Simulation summary

At the r²SCAN level, LaPt2Cd3 (space group P6/mmm) shows a volume of the conventional unit cell of 128.7 Å³ and a number of formula units Z of 1.

According to r²SCAN, AlMn2Si2 (space group C2/m, no. 12) has a volume of the conventional unit cell of 143.9 Å³ and a number of atoms in the cell of 10.